DFT results

At the HSE06+SOC level, negative charge carriers (e⁻) in Ca<sub>3</sub>MoO<sub>6</sub> (P2<sub>1</sub>/c) shows a maximum power factor per unit relaxation time (PF/τ) at room temperature of 13 ×10¹⁰ W/(m K² s), a maximum power factor per unit relaxation time (PF/τ) at 600 K of 28 ×10¹⁰ W/(m K² s) and a maximum power factor per unit relaxation time (PF/τ) at 900 K of 34 ×10¹⁰ W/(m K² s).
At the HSE06+SOC level, p-type conduction in Cu<sub>2</sub>CrS<sub>4</sub> (I-42m) shows a maximum power factor per unit relaxation time (PF/τ) at room temperature of 12 ×10¹⁰ W/(m K² s), a maximum power factor per unit relaxation time (PF/τ) at 600 K of 31 ×10¹⁰ W/(m K² s) and a maximum power factor per unit relaxation time (PF/τ) at 900 K of 52 ×10¹⁰ W/(m K² s).
According to r2SCAN+SOC, p-type conduction in jeremejevite Al<sub>6</sub>(BO<sub>3</sub>)<sub>5</sub>F<sub>3</sub> (remark: The holes are so heavy that they may hop rather than move in bands, which the calculation assumes) has a maximum power factor per unit relaxation time (PF/τ) at room temperature of 9.3 ×10¹⁰ W/(m K² s).
At the r2SCAN+SOC level, negative charge carriers (e⁻) in CaBi<sub>2</sub>O<sub>5</sub> (Cmcm) (remark: The undoped crystal's own electrons and holes change the coefficient by 10 μV/K or more up to 10²¹ per cm³ at 300 K, up to 10²¹ at 600 K and up to 10²¹ at 900 K, and the second set's often at heavier doping and lower temperature too. Those values hang on the overlap, and on giving electrons and holes the same relaxation time. r2SCAN can close a real gap. HSE06 gives these bands no gap) shows a maximum power factor per unit relaxation time (PF/τ) at room temperature of 0.13 ×10¹⁰ W/(m K² s), a maximum power factor per unit relaxation time (PF/τ) at 600 K of 0.39 ×10¹⁰ W/(m K² s) and a maximum power factor per unit relaxation time (PF/τ) at 900 K of 0.62 ×10¹⁰ W/(m K² s).
At the HSE06+SOC level, p-type conduction in BaCa<sub>2</sub>S<sub>3</sub> (P-3m1) shows a peak relaxation-time-normalized power factor at room temperature with S at least 100 μV K⁻¹ in absolute value of 7.3 ×10¹⁰ W/(m K² s).
At the HSE06+SOC level, negative charge carriers (e⁻) in CaMg<sub>2</sub>Bi<sub>2</sub> (P-3m1) shows a maximum power factor per unit relaxation time (PF/τ) at room temperature of 17 ×10¹⁰ W/(m K² s), a maximum power factor per unit relaxation time (PF/τ) at 600 K of 49 ×10¹⁰ W/(m K² s) and a maximum power factor per unit relaxation time (PF/τ) at 900 K of 84 ×10¹⁰ W/(m K² s).
According to r2SCAN+SOC, p-type conduction in Mg<sub>2</sub>Al<sub>2</sub>Se<sub>5</sub> (P-3m1) has a peak relaxation-time-normalized power factor at room temperature with S at least 100 μV K⁻¹ in absolute value of 2.5 ×10¹⁰ W/(m K² s).
At the HSE06+SOC level, negative charge carriers (e⁻) in Na<sub>2</sub>P<sub>2</sub>S<sub>6</sub> (P2<sub>1</sub>/m) shows a maximum power factor per unit relaxation time (PF/τ) at room temperature of 8.8 ×10¹⁰ W/(m K² s).